crystal & space group & method & remark & result \\
\hline
chalcopyrite AgAlS$_2$ & - & HSE06+D3 & - & volume of the unit cell 328.2 Å³; number of atoms in the cell 16 \\
RbTaOIBr3 & P1 & r²SCAN+D3(BJ) & - & unit cell volume 211.0 Å³; number of atoms in the cell 7 \\
Cl$_3$Hf & P6$_3$/mcm & PBE+D3(BJ) & - & cell volume V 204.6 Å³; number of formula units Z 2 \\
H$_2$NbSc & Pmmm & PBE & - & cell volume 46.60 Å³; number of atoms in the cell 4 \\
B$_2$Fe$_8$MgTh & P6/mmm & r2SCAN & - & volume of the conventional unit cell 157.6 Å³; number of atoms in the cell 12 \\
Cl$_2$Ti & P$\bar{3}$m1 & rev-vdW-DF2 & - & cell volume 57.66 Å³; number of formula units Z 1 \\
BaGa$_3$N$_4$Na & P2/m & r2SCAN & - & volume of the conventional unit cell (Z = 2) 246.2 Å³ \\
Al$_2$CaIn$_2$Se$_7$SrTe & P1 & HSE06 & - & volume of the conventional unit cell 403.8 Å³; number of formula units Z 1 \\
ordered In$_{0.8}$Al$_{0.2}$As$_{0.6}$Sb$_{0.4}$ & Imm2 & PBEsol & - & cell volume (20 atoms) 590.2 Å³ \\
monoclinic Co$_3$Se$_4$ & - & r2SCAN & - & cell volume V 236.3 Å³; number of atoms in the cell 14 \\
LiLuTl2 & P4/mmm & r2SCAN & - & unit cell volume 91.36 Å³; number of formula units Z 1; volume per atom 22.84 Å³ \\
grattarolaite (Fe$_3$O$_7$P) & - & PBEsol & not the ground state & unit-cell volume (hexagonal axes, 33 atoms) 387.7 Å³ \\